Simulation summary

- intermetallic Y2PtAu (space group P2_1/m, No. 11): r²SCAN density of states at the Fermi level with spin-orbit coupling 0.52 per eV per atom
- intermetallic Ta6NiSn2 (space group P-62m, No. 189): r²SCAN density of states at the Fermi level with spin-orbit coupling 0.55 per eV per atom
- intermetallic Hf2Zr3Fe2 (space group C2/m, No. 12): r²SCAN density of states at the Fermi level with spin-orbit coupling 1.01 per eV per atom, atomization energy per atom with SOC 5.43 eV per atom
- intermetallic MnNiSn (space group F-43m, No. 216): r²SCAN density of states at the Fermi level with spin-orbit coupling 0.60 per eV per atom
- Ti3W3B4 (titanium tungsten boride) (space group Amm2, No. 38): r²SCAN density of states at the Fermi level with spin-orbit coupling 0.31 per eV per atom, atomization energy per atom with SOC 6.80 eV per atom
- intermetallic Ba3In3Sn (space group C2/m, No. 12): r²SCAN density of states at the Fermi level with spin-orbit coupling 0.53 per eV per atom